At the MACE-MPA-0 (machine-learned potential) level, GaNiP (F4̄3m) shows a longitudinal speed of sound in a polycrystal of 4.578 km/s, a transverse speed of sound in a polycrystal of 1.918 km/s and an elastic Debye temperature of 266.0 K.
According to DFT (r2SCAN), SnCuYSeS₂ (Cc) has a longitudinal speed of sound in a polycrystal of 3.889 km/s, a transverse speed of sound in a polycrystal of 2.213 km/s and an elastic Debye temperature of 258.6 K.